Computed values

Within r²SCAN, Ba3Zn8Ga3 [C2/m] is found to have a C11 of 70.5 GPa, a C12 of 29.7 GPa, a C13 of 37.8 GPa, a C22 of 102 GPa, a C23 of 24.8 GPa and a C33 of 67.7 GPa.
Within r²SCAN, BaZn4Ge3 [P4/mmm] is found to have a C11 of 105 GPa, a C12 of 42.2 GPa, a C13 of 45.5 GPa, a C33 of 106 GPa, a C44 of 48.6 GPa and a C66 of 37.4 GPa.
LaAu4Zn2 [I4/mmm] was studied in r²SCAN, where its distance between nearest zinc atoms equals 2.69 angstrom, its distance between nearest gold atoms equals 2.79 angstrom and its NN La–Au separation equals 3.01 angstrom.
Mn4Se3S2 [C2/m] was studied in r²SCAN, where its max. atomic-sphere spin moment ms equals 4.05 μ_B.
Sr2ZnBiAs [Cmc21] was studied in r2SCAN+rVV10, where its one-dimensional rms displacement of Sr atoms at 298 K equals 0.112 angstrom, its one-dimensional rms displacement of Zn atoms at 298 K equals 0.124 angstrom, its one-dimensional rms displacement of Bi atoms at 298 K equals 0.104 angstrom and its one-dimensional rms displacement of As atoms at 298 K equals 0.100 angstrom.
Electrons in HoNiBi [F-43m] was studied in r2SCAN + SOC (remark: The undoped crystal's own electrons and holes change the coefficient by 10 μV/K or more up to 10¹⁸ per cm³ at 300 K, up to 10²⁰ at 600 K and up to 10²⁰ at 900 K, and the second set's often at heavier doping and lower temperature too. Those values hang on the gap, and on giving electrons and holes the same relaxation time. In the DFT code and without spin-orbit coupling, HSE06 gives these bands a gap of 0.30 eV), where its thermoelectric power (TEP) at 900 K with doping of 1e+18 per cubic centimetre equals -20 μV K⁻¹, its thermoelectric power (TEP) at 900 K with doping of 1e+19 per cubic centimetre equals -51 μV K⁻¹, its thermoelectric power (TEP) at 900 K with doping of 1e+20 per cubic centimetre equals -230 μV K⁻¹ and its thermoelectric power (TEP) at 900 K with doping of 1e+21 per cubic centimetre equals -143 μV K⁻¹.
Within a dielectric-dependent hybrid + SOC, the BaTi0.25Hf0.75O3/calcium zirconate heterojunction on PrScO3(001) is found to have a valence band lineup (BaTi0.25Hf0.75O3 measured from CaZrO3) of 0.176 eV, a calculated band gap of BaTi0.25Hf0.75O3 of 4.53 eV and a calculated band gap of CaZrO3 of 6.12 eV.
Sc3InSe [P21/m] was studied in r²SCAN, where its C46 equals -7.6 GPa.
Rb2Pu(BO3)2 [R-3m] was studied in r²SCAN, where its me* in the ab plane equals 4.7 mₑ and its electron mass parallel to the c-axis equals 35 mₑ.
HgGe2S2 [R-3m] was studied in r2SCAN+rVV10, where its mean atomic volume equals 23.2 Å^3/atom.
Within r2SCAN+rVV10, NaDyS2 [R-3m] is found to have a modulus of elasticity in shear of 36 GPa and a Young's modulus E of 87 GPa.
Within r²SCAN, RbLiRuO4 [P63] is found to have a NN Ru–O separation of 1.77 angstrom, a NN Li–O separation of 1.92 angstrom and a NN Rb–O separation of 2.95 angstrom.
Y2LuAlO6 [R-3] (under biaxial strain of -1% in the (10-10) plane) was studied in r²SCAN (remark: without LO-TO splitting), where its highest optical phonon frequency at Γ equals 711 cm^-1.
CuCo(PO4)2 [P21/m] was studied in r2SCAN+U, where its E_above_hull equals 105 meV/atom and its mass density equals 3.64 g/cc.
RbV2PS10 [Pc] was studied in r2SCAN+rVV10, where its average QTAIM atomic volume of Rb equals 28.3 Å³, its average QTAIM atomic volume of V equals 8.8 Å³, its average QTAIM atomic volume of P equals 9.5 Å³ and its average QTAIM atomic volume of S equals 25.9 Å³.
HgZn4Te5 [R3m] (at a pressure of 1.5 GPa) was studied in PET-OMat-S (machine-learned potential), where its mean atomic volume equals 29.9 Å^3/atom.
Within r2SCAN+rVV10, Cs4NaPu3Br12 [Im-3m] is found to have a Pu local moment of 5.27 μ_B.
Hf2Co2Pd [P4/mbm] was studied in r²SCAN, where its magnitude of the Co quadrupole coupling constant equals 37.6 MHz, its frequency of the uppermost Co NQR line equals 7.84 MHz, its electric field gradient (EFG) Vzz at palladium nuclei equals 10.1 ×10²¹ V/m², its (Vxx − Vyy)/Vzz at the Pd site equals 0.00, its magnitude of the Pd quadrupole coupling constant equals 161 MHz and its frequency of the uppermost Pd NQR line equals 48.4 MHz.
MnIr4 [I4/m] was studied in r2SCAN + SOC, where its orbital moment of Mn for c-axis magnetisation equals 0.084 μ_B and its Mn orbital moment for magnetization along [110] equals 0.077 μ_B.
Within r2SCAN+rVV10 and r2SCAN, MgCdSe2 [I-42d] (remark: signs depend on the cell's orientation) is found to have a piezoelectric coefficient d14 of 10.2 pC/N and a piezoelectric coefficient d36 of 9.5 pC/N.
a film of molybdenum disulfide (0001) (P63/mmc) on barium titanate (100) (P4mm) was studied in r2SCAN+rVV10, where its ideal work of separation (W_sep) equals 0.530 J/m^2, its shortest film–substrate distance equals 2.83 angstrom and its interface dipole (ID) equals -0.284 eV.
Within r2SCAN with HSE06 band edges, Mg on the Li site in LiAsF6 (lithium hexafluoroarsenate) [R-3] (at the allowed chemical potentials that minimize its formation energy) (remark: further charges may be stable) is found to have a formation energy at the VBM for charge state +1 of -4.53 eV.
La2NbIr4Si3 [P-4m2] was studied in r²SCAN, where its atomization energy per atom with SOC equals 6.37 eV per atom.
Within r²SCAN, YbFe6Ge6 [P6/mmm] is found to have a slope of ln(magnetic moment) vs. ln(volume) of 0.84 and a bulk modulus of 126 GPa.
Within r²SCAN, Zr2Pd4Cu3 [C2/m] is found to have a C11 of 251 GPa, a C12 of 141 GPa, a C13 of 120 GPa, a C22 of 207 GPa, a C23 of 151 GPa and a C33 of 218 GPa.
Within HSE, AgTaS2 [P63/mmc] is found to have a calculated E_gap with SO coupling of 0.00 eV.
V2WAl [Ama2] was studied in r²SCAN, where its mass density equals 9.11 g/cc.
Within r2SCAN+rVV10, Pd8Ga [I4/mmm] is found to have a mean atomic volume of 14.6 Å^3/atom.
CsNaNpTe3 [P21/m] was studied in r2SCAN+rVV10, where its Bader partial charge averaged over Cs sites equals 0.79 e, its Bader partial charge averaged over Na sites equals 0.80 e, its Bader partial charge averaged over Np sites equals 1.71 e and its Bader partial charge averaged over Te sites equals -1.10 e.
Ba4SbP [Cmcm] was studied in HSE (remark: doubtful), where its electronic DOS in a window of about ±0.4 eV centered on the Fermi energy equals 0.392 states/eV per atom.
Within r²SCAN, EuCuAs [P63/mmc] is found to have a dω_max/dP of 5.7 cm-1/GPa, a mode Grüneisen parameter γ(ω_max) of 1.74, a lowest Grüneisen parameter among modes from 50 cm-1 upward of -0.1 and a bulk modulus of 67 GPa.
IrAgZn2 [P4/mmm] was studied in r²SCAN, where its (ρλ)_max (worst transport axis) equals 19.4 ×10⁻¹⁶ Ω m².